Calculated properties

Sr2Cr(CO3)F5 (No. 14) by r2SCAN+U => mean Bader charge (Sr) 1.74 e, mean Bader charge (Cr) 2.02 e, mean Bader charge (C) 2.36 e, mean Bader charge (O) -1.31 e, mean Bader charge (F) -0.78 e
NaCNS (No. 62), substitutional chlorine on the sulfur site (Cl_S), 1/8 substitution by AM05 => net spin moment of the cell 1.001 μB, largest spin moment on one atom 0.322 μB
ordered Hf0.25Zr0.75O2 (No. 121) by r2SCAN meta-GGA => bulk over shear modulus 2.84, longitudinal sound speed 6.26 km/s, transverse sound speed 3.06 km/s, mean sound speed 3.44 km/s, Debye temperature 457 K, minimum lattice thermal conductivity 1.4 W/(m K)
Te4O9 (No. 148) by r2SCAN+rVV10 => highest mode slope 5.4 cm-1/GPa, highest mode Gruneisen parameter 0.30, least Gruneisen parameter of modes from 50 cm-1 0.09, bulk modulus 44 GPa
Sr2MnPd3Sn4 intermetallic (No. 115) by r2SCAN meta-GGA => mean Bader charge (Sr) 1.42 e, mean Bader charge (Mn) 0.42 e, mean Bader charge (Pd) -0.94 e, mean Bader charge (Sn) -0.11 e
InAl7P2As6 (No. 160), neutral vacancy on the aluminum sublattice (V_Al) (site 7 of 7), 48-atom supercell, referenced to the pure elements by optB86b-vdW (remark: doubtful: it includes the strain energy of another functional's geometry) => defect formation energy 3.93 eV
ScFe2Pd9 intermetallic (No. 123) by r2SCAN meta-GGA => plasma frequency 3.82 eV, rms Fermi velocity 4.04 ×10⁵ m/s, resistivity times mean free path 16.8 ×10⁻¹⁶ Ω m², lowest plasma frequency 3.44 eV, highest plasma frequency 3.99 eV, resistivity times mean free path along best axis 15.4 ×10⁻¹⁶ Ω m²
Na2CdThS4 (sodium cadmium thorium sulfide) (No. 10) by r2SCAN meta-GGA => energy above hull 41 meV/atom, cohesive energy 4.22 eV/atom, density 4.64 g/cm³, formation energy with spin-orbit coupling -1.600 eV/atom
Ti3TaSe8 (titanium tantalum selenide) (No. 164) by r2SCAN+rVV10 => volume 22.1 Å³ per atom
TiW3 (Immm) by r2SCAN meta-GGA => rms displacement at 298 K (Ti, a) 0.061 Å, rms displacement at 298 K (Ti, b) 0.059 Å, rms displacement at 298 K (Ti, c) 0.057 Å, rms displacement at 298 K (W, a) 0.052 Å, rms displacement at 298 K (W, b) 0.051 Å, rms displacement at 298 K (W, c) 0.051 Å
BaNi2Cl6 (barium nickel chloride) (No. 11) by r2SCAN+U => calculated least direct gap 3.00 eV
Y8RhGe3Te4 (No. 166) by r2SCAN+rVV10 => states at the Fermi level 0.44 per eV per atom
(01-120)-oriented CdAl4Sb4S surface (No. 160), outermost layer half a plane of CdS, subsurface Al4Sb4 by r2SCAN+rVV10 => mean surface energy 0.76 J/m², mean tensile surface stress averaged over directions 0.5 N/m
SrCl2·6H2O (No. 150) by HSE06 hybrid DFT => calculated least direct gap 6.50 eV, calculated band gap with spin-orbit coupling 6.49 eV
Sc5In2 intermetallic (No. 166) by r2SCAN meta-GGA => magnetisation 0.042 T, spin polarisation at Fermi level -11 %
amorphous HfSiO4, N on O's site, mean over sites by HSE06 hybrid DFT (remark: this method failed its lab check; a learned potential made the glass) => effective correlation energy U (charge 0) 0.62 eV
ordered Cd0.75Zn0.25Te (No. 38), uniaxial [100] strain of +1.5% by r2SCAN meta-GGA => lowest optical phonon at the zone centre (negative if imaginary) 29.96 cm⁻¹
Gd3MnGaS7 (P63) by r2SCAN shifted to the HSE06 gap => refractive index at long wavelengths 2.52, electronic permittivity 6.38, refractive index at 589 nm 2.67, birefringence at long wavelengths 0.038, birefringence at 589 nm 0.056, Abbe number 12
SrCa2Te3 (Immm) by r2SCAN meta-GGA => mean electronic relative permittivity 5.691, long-wavelength refractive index (mean over directions) 2.386
K2LiRhCl6 (potassium lithium rhodium chloride) (No. 164) by r2SCAN+rVV10 => energy above hull 0.0 meV/atom, cohesive energy 3.46 eV/atom, density 2.82 g/cm³
Rb2BiPuS4 (rubidium bismuth plutonium sulfide) (No. 10) by r2SCAN+rVV10 => energy above hull 0.0 meV/atom, cohesive energy 3.98 eV/atom, density 5.50 g/cm³, formation energy with spin-orbit coupling -1.391 eV/atom
Sr2Pt4AgAs3 (P-4m2) by r2SCAN meta-GGA => electrons per atom (filled shells, Pt 5d) 9.1, band centre from the Fermi level (filled shells, Pt 5d) -3.43 eV, electrons per atom (filled shells, Ag 4d) 9.8, band centre from the Fermi level (filled shells, Ag 4d) -4.91 eV, electrons per atom (filled shells, As 4s) 1.7, band centre from the Fermi level (filled shells, As 4s) -11.87 eV
L12 PdCu3 by r2SCAN meta-GGA => density of states within about 0.2 eV of the Fermi level 0.365 states/eV per atom, mean Fermi velocity 7.305 10⁵ m/s
TbNiGa4 (Cmcm) by r2SCAN meta-GGA => bulk modulus 99 GPa